Simulation summary

trigonal Zr2Ni6Zn [P-3m1, #164]; r2SCAN; enthalpy of formation: -0.33 eV/atom
Ba2CdSeO6 [Fm-3m]; HSE06 (remark: doubtful: it includes the strain energy of another functional's geometry); enthalpy of formation: -1.77 eV/atom
orthorhombic BaSi2 [Pnma]; r2SCAN; enthalpy of formation: -0.46 eV/atom [measured: formation enthalpy -36.6 kcal/mol (298 K)]
triclinic Y2Co(SO4)2(TeO3)2 [P-1, #2]; r2SCAN+U; enthalpy of formation: -2.14 eV/atom
orthorhombic Ba3SnO5 [Pnma, #62], non-spin-polarized; r2SCAN; enthalpy of formation: -2.55 eV/atom
cubic Y3LuAl4 [Im-3m, #229]; PET-OMat-S (machine-learned potential); enthalpy of formation: -0.41 eV/atom
tetragonal Mo2RuNi [P4/mmm, #123]; PBEsol; enthalpy of formation: -0.03 eV/atom
La8Au2In [C2/m]; r2SCAN; enthalpy of formation: -0.46 eV/atom